DFT results

Task: estimate the r²SCAN result for Nb$_{2}$Mn$_{12}$P$_{7}$ (P$\bar{6}$, no. 174).
Answer: E_above_hull 40 meV per atom, cohesive energy per atom 4.19 eV atom⁻¹, N(E$_{F}$) 0.45 per eV per atom, band value of the electronic specific heat coefficient 22.3 mJ/(mol K²) and mass per unit volume 6.68 g cm⁻³

Q: What does r²SCAN give for MnHf$_{3}$N$_{4}$ (I4/mmm, no. 139)?
A: The E_above_hull is 19 meV per atom, the cohesive energy per atom is 6.81 eV atom⁻¹, the N(E$_{F}$) is 0.21 per eV per atom, the band value of the electronic specific heat coefficient is 3.92 mJ/(mol K²), the mass per unit volume is 11.77 g cm⁻³ and the spin-orbit-corrected formation energy per atom is -1.617 eV atom⁻¹.

Task: estimate the PBEsol+DMFT result for B19 MoIr (Pmma, no. 51) (-2% axial strain in the [001] direction).
Answer: Sommerfeld coefficient 3.376 mJ/(mol K²)

Task: estimate the PBEsol+DMFT result for Ru$_{2}$Co$_{3}$ (Immm, no. 71).
Answer: Sommerfeld coefficient 52.05 mJ/(mol K²)

Task: estimate the r²SCAN result for Sc$_{2}$ZrPd$_{4}$Ge$_{4}$ (Immm, no. 71).
Answer: E_above_hull 24 meV per atom, cohesive energy per atom 4.99 eV atom⁻¹, N(E$_{F}$) 0.60 per eV per atom, band value of the electronic specific heat coefficient 15.5 mJ/(mol K²) and mass per unit volume 7.97 g cm⁻³

Task: estimate the r²SCAN result for Ca5Ga3 (I4/mcm).
Answer: C$_{v}$(50 K) 80.8 J/(mol K), C$_{v}$(100 K) 151.2 J/(mol K), C$_{v}$(200 K) 184.8 J/(mol K), C$_{v}$(298 K) 192.8 J/(mol K), C$_{v}$(600 K) 197.6 J/(mol K) and C$_{v}$(1000 K) 199.2 J/(mol K)

Task: estimate the r²SCAN result for RuPt$_{2}$ (I4/mmm, no. 139).
Answer: E_above_hull 28 meV per atom, cohesive energy per atom 5.88 eV atom⁻¹, N(E$_{F}$) 1.24 per eV per atom, band value of the electronic specific heat coefficient 8.79 mJ/(mol K²), mass per unit volume 18.5 g cm⁻³ and spin-orbit-corrected formation energy per atom 0.002 eV atom⁻¹

Task: estimate the r²SCAN result for Sc$_{5}$Sb$_{4}$S (I4/mmm, no. 139).
Answer: C$_{v}$(50 K) 79 J/(mol K), C$_{v}$(100 K) 164 J/(mol K), C$_{v}$(200 K) 221 J/(mol K), C$_{v}$(298 K) 236 J/(mol K), C$_{v}$(600 K) 246 J/(mol K) and C$_{v}$(1000 K) 248 J/(mol K)